Computed values

Q: What does r2SCAN+rVV10 give for BiGaIn2Se6 (space group C2/c)?
A: The electron density-of-states effective mass is 0.83 m0, the CB effective density of states at 300 K is 1.9e+19 cm^-3, the ΔE to next CB is 0.23 eV, the effective mass of holes is 1.6 m0, the density-of-states mass md* for holes is 3.3 m0 and the effective density of states in the valence band at 300 K is 1.5e+20 cm^-3.

Q: What does r²SCAN give for AgF6KZr (space group P312)?
A: The electron density-of-states effective mass is 0.75 m0, the CB effective density of states at 300 K is 1.6e+19 cm^-3, the ΔE to next CB is 1.22 eV, the density-of-states mass md* for holes is 43 m0, the effective density of states in the valence band at 300 K is 7.1e+21 cm^-3 and the energy separation between the two highest valence bands is 0.00 eV.

Q: What does r²SCAN give for H2O3PSeTl (space group Cm)?
A: The electron density-of-states effective mass is 1.1 m0, the CB effective density of states at 300 K is 2.8e+19 cm^-3, the ΔE to next CB is 1.26 eV, the effective mass of holes is 1.2 m0, the density-of-states mass md* for holes is 3.7 m0 and the effective density of states in the valence band at 300 K is 1.8e+20 cm^-3.

Q: What does r2SCAN+rVV10 give for ordered Cs1.5Rb0.5KBi (space group P3m1)?
A: The electron density-of-states effective mass is 0.15 m0, the CB effective density of states at 300 K is 1.5e+18 cm^-3, the ΔE to next CB is 1.82 eV, the effective mass of holes is 2.2 m0, the density-of-states mass md* for holes is 4.7 m0 and the effective density of states in the valence band at 300 K is 2.5e+20 cm^-3.

Q: What does r²SCAN give for CaLa2O6Zr (space group R3)?
A: The electron density-of-states effective mass is 16 m0, the CB effective density of states at 300 K is 1.6e+21 cm^-3, the ΔE to next CB is 0.12 eV, the effective mass of holes is 3.5 m0, the density-of-states mass md* for holes is 12 m0 and the effective density of states in the valence band at 300 K is 1.1e+21 cm^-3.

Q: What does r2SCAN+U give for Ge2HgNiO6 (space group C2/c)?
A: The electron density-of-states effective mass is 0.34 m0, the CB effective density of states at 300 K is 5e+18 cm^-3, the energy offset of the next same-spin conduction band is 2.14 eV, the effective mass of holes is 5.3 m0, the density-of-states mass md* for holes is 8.1 m0 and the effective density of states in the valence band at 300 K is 5.7e+20 cm^-3.

Task: estimate the r2SCAN+U result for Co2Fe3O24P6Te (space group P1).
Answer: electron density-of-states effective mass 1.2 m0, CB effective density of states at 300 K 3.4e+19 cm^-3, energy offset of the next same-spin conduction band 1.49 eV, energy offset to the CBM of the other spin channel 1.59 eV, effective mass of holes 7.9 m0 and density-of-states mass md* for holes 5.4 m0

Task: estimate the r²SCAN result for double perovskite F6InK2Li.
Answer: electron density-of-states effective mass 0.70 m0, CB effective density of states at 300 K 1.5e+19 cm^-3, ΔE to next CB 3.86 eV, effective mass of holes 6.5 m0, density-of-states mass md* for holes 26 m0 and effective density of states in the valence band at 300 K 3.4e+21 cm^-3